With PBEsol, harmonic, we obtain for PbGeTeO6 in P312, #149 (element: Te) an edge ratio ν_high/ν_low of the lowest-frequency vibrational band gap calculated with PBEsol (1 if no gap opens) of 1.03, a ZPE (PBEsol) of 67.4 meV atom⁻¹, a phonon entropy at 298 K calculated with the PBEsol functional of 188.1 J/(mol K), an isochoric heat capacity at T = 298 K from harmonic lattice dynamics (DFT-PBEsol) of 169.2 J/(mol K), a normalized first moment of the Te partial phonon DOS (PBEsol) of 245 1/cm and a Te RMS thermal displacement per Cartesian direction at 298 K from PBEsol of 0.067 Å.
With PBEsol, harmonic, we obtain for InRh6SmB2 in Fm-3m, #225 an edge ratio ν_high/ν_low of the lowest-frequency vibrational band gap calculated with PBEsol (1 if no gap opens) of 1.86, a ZPE (PBEsol) of 42.4 meV atom⁻¹, a phonon entropy at 298 K calculated with the PBEsol functional of 314 J/(mol K) and an isochoric heat capacity at T = 298 K from harmonic lattice dynamics (DFT-PBEsol) of 218 J/(mol K).
Calculations on Bi2AcO4Cl in P4/mmm with PBEsol, harmonic yield an edge ratio ν_high/ν_low of the lowest-frequency vibrational band gap calculated with PBEsol (1 if no gap opens) of 1.09, a ZPE (PBEsol) of 42.5 meV atom⁻¹, a phonon entropy at 298 K calculated with the PBEsol functional of 244.0 J/(mol K) and an isochoric heat capacity at T = 298 K from harmonic lattice dynamics (DFT-PBEsol) of 175.2 J/(mol K).
Calculations on BeNbB in P-6m2, #187 with PBEsol, harmonic yield an edge ratio ν_high/ν_low of the lowest-frequency vibrational band gap calculated with PBEsol (1 if no gap opens) of 1.46, a ZPE (PBEsol) of 91.1 meV atom⁻¹ and a phonon entropy at 298 K calculated with the PBEsol functional of 36.9 J/(mol K).
Calculations on SnNb2 in Pnma, #62 (element: Sn) with PBEsol, harmonic yield an edge ratio ν_high/ν_low of the lowest-frequency vibrational band gap calculated with PBEsol (1 if no gap opens) of 1, a ZPE (PBEsol) of 30.4 meV atom⁻¹, a phonon entropy at 298 K calculated with the PBEsol functional of 98.4 J/(mol K), a normalized first moment of the Sn partial phonon DOS (PBEsol) of 151 1/cm, a PBEsol average force constant of tin of 176 N/m and a Sn RMS thermal displacement per Cartesian direction at 0 K from PBEsol of 0.0329 Å.
With PBEsol, harmonic, we obtain for IrLaGe3 in I4mm, #107 (element: La) an edge ratio ν_high/ν_low of the lowest-frequency vibrational band gap calculated with PBEsol (1 if no gap opens) of 1.06, a ZPE (PBEsol) of 27.5 meV atom⁻¹, a phonon entropy at 298 K calculated with the PBEsol functional of 183.0 J/(mol K), a normalized first moment of the La partial phonon DOS (PBEsol) of 99 1/cm, a PBEsol average force constant of lanthanum of 88 N/m and a La RMS thermal displacement per Cartesian direction at 0 K from PBEsol of 0.0365 Å.
With PBEsol, harmonic, we obtain for PbSiTeO6 in P312, #149 (element: Te) an edge ratio ν_high/ν_low of the lowest-frequency vibrational band gap calculated with PBEsol (1 if no gap opens) of 1.08, a ZPE (PBEsol) of 75.0 meV atom⁻¹, a phonon entropy at 298 K calculated with the PBEsol functional of 169.2 J/(mol K), an isochoric heat capacity at T = 298 K from harmonic lattice dynamics (DFT-PBEsol) of 160.2 J/(mol K), a normalized first moment of the Te partial phonon DOS (PBEsol) of 251 1/cm and a Te RMS thermal displacement per Cartesian direction at 298 K from PBEsol of 0.063 Å.
Calculations on YCoAl5 in P4/mmm (element: Al) with PBEsol, harmonic yield an edge ratio ν_high/ν_low of the lowest-frequency vibrational band gap calculated with PBEsol (1 if no gap opens) of 1, a ZPE (PBEsol) of 44.2 meV atom⁻¹, a phonon entropy at 298 K calculated with the PBEsol functional of 172.9 J/(mol K), a normalized first moment of the Al partial phonon DOS (PBEsol) of 254 1/cm, a PBEsol average force constant of aluminum of 113 N/m and an Al RMS thermal displacement per Cartesian direction at 0 K from PBEsol of 0.0533 Å.
Calculations on Au2RbCsI6 in I-4m2, #119 (element: Rb) with PBEsol, harmonic yield an edge ratio ν_high/ν_low of the lowest-frequency vibrational band gap calculated with PBEsol (1 if no gap opens) of 1.09, a ZPE (PBEsol) of 11.6 meV atom⁻¹, a phonon entropy at 298 K calculated with the PBEsol functional of 618 J/(mol K), a normalized first moment of the Rb partial phonon DOS (PBEsol) of 25 1/cm, a PBEsol average force constant of rubidium of 3 N/m and a Rb RMS thermal displacement per Cartesian direction at 0 K from PBEsol of 0.0908 Å.
Calculations on RbAuBr3 in I4/mmm with PBEsol, harmonic yield an edge ratio ν_high/ν_low of the lowest-frequency vibrational band gap calculated with PBEsol (1 if no gap opens) of 1.19, a ZPE (PBEsol) of 14.6 meV atom⁻¹, a phonon entropy at 298 K calculated with the PBEsol functional of 285.5 J/(mol K) and an isochoric heat capacity at T = 298 K from harmonic lattice dynamics (DFT-PBEsol) of 122.5 J/(mol K).
Calculations on CdRbSb in P63/mmc, #194 (element: Rb) with PBEsol, harmonic yield an edge ratio ν_high/ν_low of the lowest-frequency vibrational band gap calculated with PBEsol (1 if no gap opens) of 1.09, a ZPE (PBEsol) of 15.4 meV atom⁻¹, a phonon entropy at 298 K calculated with the PBEsol functional of 155.1 J/(mol K), a normalized first moment of the Rb partial phonon DOS (PBEsol) of 62 1/cm, a PBEsol average force constant of rubidium of 21 N/m and a Rb RMS thermal displacement per Cartesian direction at 0 K from PBEsol of 0.0582 Å.
With PBEsol, harmonic, we obtain for hexagonal Y2O2S an edge ratio ν_high/ν_low of the lowest-frequency vibrational band gap calculated with PBEsol (1 if no gap opens) of 1, a ZPE (PBEsol) of 53.3 meV atom⁻¹, a phonon entropy at 298 K calculated with the PBEsol functional of 110.0 J/(mol K) and an isochoric heat capacity at T = 298 K from harmonic lattice dynamics (DFT-PBEsol) of 104.5 J/(mol K).
With PBEsol, harmonic, we obtain for CaZrN2 in R-3m an edge ratio ν_high/ν_low of the lowest-frequency vibrational band gap calculated with PBEsol (1 if no gap opens) of 1, a ZPE (PBEsol) of 62.0 meV atom⁻¹ and a phonon entropy at 298 K calculated with the PBEsol functional of 74.0 J/(mol K).